Simulation summary

With DFT-r2SCAN, we obtain for Sn2GeSi (space group R3m) a conventional cell volume (hexagonal axes) of 335.0 Å³, a number of formula units Z of 3 and a volume per atom of 27.92 Å³.
With HSE06+D3, we obtain for Br4S4TiZr (space group C2, No. 5) a conventional cell volume of 519.9 Å³ and a number of formula units Z of 2.
With DFT-HSE06, we obtain for BaCaF4 (space group I41/amd, No. 141) a conventional cell volume of 399.8 Å³ and a number of formula units Z of 4.
With r²SCAN+rVV10, we obtain for PbBeF4 (space group P4/n) a conventional cell volume of 145.2 Å³ and a number of atoms in the cell of 12.
With PET-OMat-S (machine-learned potential), we obtain for AgCaPdSn2 (space group I-4m2, No. 119) a conventional cell volume (10 atoms) of 242.4 Å³ and a volume per atom of 24.24 Å³.
Calculations on BiOSc2 (space group P4/nmm, No. 129) with DFT-r2SCAN yield a conventional cell volume of 149.9 Å³, a number of atoms in the cell of 8 and a volume per atom of 18.74 Å³.
With DFT-r2SCAN, we obtain for ordered AlAs0.25Sb0.75 (space group Pmm2, No. 25) a conventional cell volume of 222.1 Å³, a number of atoms in the cell of 8 and a volume per atom of 27.76 Å³.
With DFT-HSE06, we obtain for Li7N24Nb12 (space group P-1, No. 2) a conventional cell volume (Z = 1) of 519.3 Å³.
Calculations on barium cuprate (space group Cmmm, No. 65) with r²SCAN+rVV10 yield a conventional cell volume (8 atoms) of 119.0 Å³ and a volume per atom of 14.88 Å³.
Calculations on Cl6Cs2Th (space group P-3m1, No. 164) with DFT-r2SCAN yield a conventional cell volume of 308.5 Å³ and a number of atoms in the cell of 9.
With AM05, we obtain for AlW (space group Pm-3m, No. 221) a conventional cell volume (Z = 1) of 29.69 Å³.
With SevenNet-0 (machine-learned potential), we obtain for BaO6SrTiZr (space group Pmmm, No. 47) a conventional cell volume (10 atoms) of 138.9 Å³.
Calculations on GaLi2Se4Tl (space group Aem2, No. 39) with DFT-PBEsol yield a conventional cell volume of 799.9 Å³ and a number of atoms in the cell of 32.
Calculations on Al6Ti5 (space group Cmmm, No. 65) with DFT-PBEsol yield a conventional cell volume of 352.6 Å³ and a number of formula units Z of 2.
With DFT-HSE06, we obtain for O5RbTi2Tl (space group P21/c, No. 14) a conventional cell volume of 593.6 Å³ and a number of formula units Z of 4.
With SevenNet-l3i5 (machine-learned potential), we obtain for Ge6Ir4Mn (space group I-42m, No. 121) (remark: not the ground state) a conventional cell volume of 393.6 Å³, a number of formula units Z of 2 and a volume per atom of 17.89 Å³.
Calculations on Br5NiRb2 (space group I4mm, No. 107) with r²SCAN+U+rVV10 yield a conventional cell volume (16 atoms) of 528.2 Å³.
With DFT-r2SCAN, we obtain for ZrGeTe4 (space group Cmc21) a conventional cell volume of 754.7 Å³ and a number of formula units Z of 4.
Calculations on NbPSe2Sr (space group P4/mmm, No. 123) with MS-PBEl yield a conventional cell volume (Z = 1) of 127.3 Å³.
With DFT-r2SCAN, we obtain for BeHg3S4 (space group I-42m) a conventional cell volume of 358.6 Å³ and a number of formula units Z of 2.
With DFT-PBE, we obtain for indium metal (space group R-3m, No. 166) (remark: doubtful: it relaxed to a cell whose proportions differ from the given one's by over 8%) a conventional cell volume (hexagonal axes) of 83.44 Å³, a number of atoms in the cell of 3 and a volume per atom of 27.81 Å³.
With DFT-PBEsol, we obtain for AgAu3Pd20 (space group I4/mmm, No. 139) a conventional cell volume (48 atoms) of 716.7 Å³.
With SevenNet-0 (machine-learned potential), we obtain for europium sulphide (space group Fm-3m, No. 225) a conventional cell volume of 202.9 Å³ and a number of atoms in the cell of 8.
With DFT-PBEsol, we obtain for Co5Mg12Ni (space group C222, No. 21) a conventional cell volume (Z = 2) of 597.8 Å³.
Calculations on Tl2FeSe2 (space group C2/m) with r²SCAN+rVV10 yield a conventional cell volume of 533.2 Å³ and a number of atoms in the cell of 20.
Calculations on Zr2NbB6 (space group R-3m) with PET-OMAD-S (machine-learned potential) yield a conventional cell volume (hexagonal axes, 27 atoms) of 261.9 Å³.
With MS-PBEl, we obtain for CFe3Li (space group Pm-3m, No. 221) a conventional cell volume of 53.59 Å³, a number of atoms in the cell of 5 and a volume per atom of 10.72 Å³.
With DFT-HSE06, we obtain for Al2Nb2O7 (space group C2/m) a conventional cell volume of 247.7 Å³ and a number of formula units Z of 2.
With DFT-r2SCAN, we obtain for Ag2CuGeS4 (space group I-4, No. 82) a conventional cell volume (Z = 2) of 332.0 Å³.
With DFT-HSE06, we obtain for LiSbO3 (space group R-3c) a conventional cell volume (hexagonal axes, Z = 6) of 308.4 Å³.
Calculations on Se6Sn2Zr (space group R-3, No. 148) with r²SCAN+D3(BJ) yield a conventional cell volume (hexagonal axes, Z = 3) of 715.0 Å³ and a volume per atom of 26.48 Å³.
With DFT-r2SCAN, we obtain for EuIn4Ir (space group Cmcm, No. 63) a conventional cell volume of 569.3 Å³ and a number of formula units Z of 4.